Computed values

[r2SCAN+rVV10] tetragonal Na3CuBr4 in I-42m, #121: shortest Cu–Br distance = 2.46 angstrom, shortest Na–Br distance = 2.79 angstrom
[r2SCAN] monoclinic Na3Y2RhO6 in C2/m, #12: shortest Rh–O distance = 2.13 angstrom, shortest Y–O distance = 2.26 angstrom, shortest Na–O distance = 2.36 angstrom
[r2SCAN] orthorhombic KNa3In9 in Cmce, #64: shortest In–In bond length = 2.91 angstrom, shortest Na–In distance = 3.10 angstrom, shortest K–In distance = 3.55 angstrom
[r2SCAN+rVV10] monoclinic Ba6SeS3Br2 in C2/m, #12: shortest Ba–S distance = 3.12 angstrom, shortest Ba–Se distance = 3.26 angstrom, shortest Ba–Br distance = 3.35 angstrom
[r2SCAN] orthorhombic Cu4AuGa2 in Immm, #71: shortest Cu–Cu bond length = 2.53 angstrom, shortest Cu–Ga distance = 2.55 angstrom, shortest Au–Ga distance = 2.69 angstrom
[r2SCAN] orthorhombic Sc2IrGa6 in Cmmm, #65: shortest Ga–Ga bond length = 2.52 angstrom, shortest Ir–Ga distance = 2.57 angstrom, shortest Sc–Ga distance = 2.91 angstrom
[r2SCAN+rVV10] GeIrSe4 in C2/m: shortest Ir–Se distance = 2.46 angstrom, shortest Ge–Se distance = 2.54 angstrom
[r2SCAN] orthorhombic Dy2Ni2In in Cmmm, #65: shortest Ni–Ni bond length = 2.40 angstrom, shortest Dy–Ni distance = 2.80 angstrom, shortest Ni–In distance = 2.84 angstrom
[r2SCAN] monoclinic Ca4Pd2Au5 in P2/m, #10: shortest Pd–Pd bond length = 2.62 angstrom, shortest Pd–Au distance = 2.67 angstrom, shortest Au–Au bond length = 2.80 angstrom, shortest Ca–Pd distance = 2.88 angstrom, shortest Ca–Au distance = 3.02 angstrom
[r2SCAN+rVV10] monoclinic HgC4N2H4Br2 in C2/m, #12: shortest C–H distance = 1.08 angstrom, shortest C–N distance = 1.33 angstrom, shortest Hg–N distance = 2.46 angstrom, shortest Hg–Br distance = 2.76 angstrom
[r2SCAN] Ca4PdGe in C2/c: shortest Ca–Pd distance = 2.92 angstrom, shortest Ca–Ge distance = 3.04 angstrom
[r2SCAN] monoclinic Zr8C2O in C2/m, #12: shortest Zr–C distance = 2.21 angstrom, shortest Zr–O distance = 2.25 angstrom
[r2SCAN] Zr9Mo4P in P63/mmc: shortest Zr–P distance = 2.71 angstrom, shortest Mo–Mo bond length = 2.72 angstrom, shortest Zr–Mo distance = 2.92 angstrom
[r2SCAN] monoclinic TlBi2PuO8 in C2/m, #12: shortest Pu–O distance = 1.86 angstrom, shortest Tl–O distance = 2.02 angstrom, shortest Bi–O distance = 2.13 angstrom
[r2SCAN] Ta5Sb4 in I4/m: shortest Ta–Sb distance = 2.79 angstrom, shortest Ta–Ta bond length = 2.94 angstrom
[r2SCAN] LaMg2PtAu in I4mm: shortest Mg–Pt distance = 2.71 angstrom, shortest Mg–Au distance = 2.76 angstrom, shortest La–Pt distance = 3.21 angstrom
[r2SCAN] tetragonal CaRu2Al2B in P4/mmm, #123: shortest Ru–B distance = 2.10 angstrom, shortest Ru–Al distance = 2.52 angstrom, shortest Ca–B distance = 2.76 angstrom
[r2SCAN] tetragonal Ca2RhPtN in P4/mmm, #123: shortest Rh–N distance = 1.86 angstrom, shortest Ca–N distance = 2.48 angstrom, shortest Ca–Pt distance = 3.10 angstrom
[r2SCAN] Ti13Sn3 in Amm2: shortest Ti–Ti bond length = 2.75 angstrom, shortest Ti–Sn distance = 2.85 angstrom
[r2SCAN] monoclinic CaGeSi in C2/m, #12: shortest Si–Si bond length = 2.40 angstrom, shortest Ge–Si distance = 2.48 angstrom, shortest Ca–Si distance = 3.09 angstrom
[r2SCAN] triclinic MgAl2Si6O16 in P1, #1: shortest Si–O distance = 1.57 angstrom, shortest Al–O distance = 1.70 angstrom, shortest Mg–O distance = 1.99 angstrom
[r2SCAN] orthorhombic ScCo2AlC in Cmcm, #63: shortest Co–C distance = 1.71 angstrom, shortest Co–Al distance = 2.34 angstrom, shortest Sc–C distance = 2.50 angstrom
[r2SCAN] hexagonal Hf6RuAl2 in P-62m, #189: shortest Hf–Ru distance = 2.65 angstrom, shortest Hf–Al distance = 2.94 angstrom
[r2SCAN] tetragonal Ti4MnFe3 in P4/mmm, #123: shortest Ti–Fe distance = 2.54 angstrom, shortest Ti–Mn distance = 2.57 angstrom
[r2SCAN] tetragonal Y5NiRu4 in P4/mmm, #123: shortest Y–Ru distance = 2.89 angstrom, shortest Y–Ni distance = 2.93 angstrom
[r2SCAN+U] Fe2ZrF8 in C2/m: shortest Fe–F distance = 1.98 angstrom, shortest Zr–F distance = 2.01 angstrom
[r2SCAN] orthorhombic Y2PdIn3 in Pmm2, #25: shortest Pd–In distance = 2.69 angstrom, shortest In–In bond length = 2.83 angstrom, shortest Y–Pd distance = 3.10 angstrom, shortest Y–In distance = 3.14 angstrom
[r2SCAN] monoclinic Ba12Rh2Ag5 in C2/m, #12: shortest Ba–Rh distance = 2.99 angstrom, shortest Ba–Ag distance = 3.26 angstrom
[r2SCAN] CaAuIn3 in I4mm: shortest Au–In distance = 2.67 angstrom, shortest Ca–Au distance = 3.31 angstrom
[r2SCAN+rVV10] orthorhombic CsCaGaS3 in Cmcm, #63: shortest Ga–S distance = 2.22 angstrom, shortest Ca–S distance = 2.81 angstrom, shortest Cs–S distance = 3.53 angstrom
[r2SCAN] rhombohedral Y2IrZn16 in R3m, #160: shortest Zn–Zn bond length = 2.52 angstrom, shortest Ir–Zn distance = 2.60 angstrom, shortest Y–Ir distance = 2.97 angstrom, shortest Y–Zn distance = 3.08 angstrom
[r2SCAN] Y3Ge4 in Cmcm: shortest Ge–Ge bond length = 2.59 angstrom, shortest Y–Ge distance = 2.91 angstrom